First-principles data

RbNaCdTe2 in No. 119
functional: BLYP
remark: doubtful: it includes the strain energy of another functional's geometry
ΔH_f: -0.88 eV/atom

Fe2Ga in No. 164
functional: RPA@PBEsol
remark: doubtful: it includes the strain energy of another functional's geometry
ΔH_f: -0.13 eV/atom

Ba4In6O13 in No. 45
functional: r2SCANh
ΔH_f: -2.20 eV/atom

IrPtGa2 in P4/mmm
functional: r²SCAN
ΔH_f: -0.47 eV/atom